{"compound": "Al2AsP", "space_group": "No. 115", "method": "PET-OMat-S+D3(BJ) (machine-learned potential)", "mixing enthalpy with respect to F-43m AlP and F-43m AlAs [meV atom⁻¹]": 5.660}